{"compound": "Sr5Bi2Te2S6", "space_group": "No. 164", "system": "T = 600 K", "method": "r2SCAN+rVV10", "cubic forces at classical thermal displacements percent of harmonic": 28, "four phonon percent of heat carrying phonons scattering": 15, "tunnelling percent of conductivity": 16}
{"compound": "SrCa4Se5", "space_group": "C2/m", "system": "at 600 K", "method": "r2SCAN+rVV10", "cubic forces at classical thermal displacements percent of harmonic": 25, "four phonon percent of heat carrying phonons scattering": 17, "tunnelling percent of conductivity": 7}
{"compound": "potassium fluorozirconate", "space_group": "No. 15", "system": "T = 300 K", "method": "r2SCAN", "cubic forces at classical thermal displacements percent of harmonic": 18, "four phonon percent of heat carrying phonons scattering": 18, "tunnelling percent of conductivity": 33}
{"compound": "SrLaAsTe", "space_group": "No. 160", "system": "T = 300 K", "method": "r2SCAN+rVV10", "cubic forces at classical thermal displacements percent of harmonic": 18, "four phonon percent of heat carrying phonons scattering": 11, "tunnelling percent of conductivity": 1}
{"compound": "τ-MnAl", "space_group": "P4/mmm", "system": "at 300 K", "method": "r2SCAN", "cubic forces at classical thermal displacements percent of harmonic": 15, "four phonon percent of heat carrying phonons scattering": 9, "tunnelling percent of conductivity": 0.00}
{"compound": "CaPtO3", "space_group": "No. 62", "system": "T = 300 K", "method": "r2SCAN", "cubic forces at classical thermal displacements percent of harmonic": 16, "four phonon percent of heat carrying phonons scattering": 23, "tunnelling percent of conductivity": 9}
{"compound": "Ca2Ag3RuO6", "space_group": "No. 12", "system": "T = 600 K", "method": "r2SCAN", "cubic forces at classical thermal displacements percent of harmonic": 26, "four phonon percent of heat carrying phonons scattering": 31, "tunnelling percent of conductivity": 13}
{"compound": "cubic Laves phase TiCr2", "system": "T = 300 K", "method": "r2SCAN", "cubic forces at classical thermal displacements percent of harmonic": 7, "four phonon percent of heat carrying phonons scattering": 6, "tunnelling percent of conductivity": 0.00}
{"compound": "PdAuF6", "space_group": "No. 2", "system": "T = 300 K", "method": "r2SCAN+rVV10", "cubic forces at classical thermal displacements percent of harmonic": 19, "four phonon percent of heat carrying phonons scattering": 17, "tunnelling percent of conductivity": 8}
{"compound": "AgCr2S4", "space_group": "No. 227", "system": "T = 600 K", "method": "r2SCAN", "cubic forces at classical thermal displacements percent of harmonic": 28, "four phonon percent of heat carrying phonons scattering": 16, "tunnelling percent of conductivity": 9}
{"compound": "SrCaZnAs2", "space_group": "Cmc21", "system": "at 300 K", "method": "r2SCAN+rVV10", "cubic forces at classical thermal displacements percent of harmonic": 18, "four phonon percent of heat carrying phonons scattering": 7, "tunnelling percent of conductivity": 6}
{"compound": "Mg3NF3", "space_group": "Pm-3m", "system": "at 600 K", "method": "r2SCAN", "cubic forces at classical thermal displacements percent of harmonic": 19, "four phonon percent of heat carrying phonons scattering": 24, "tunnelling percent of conductivity": 10}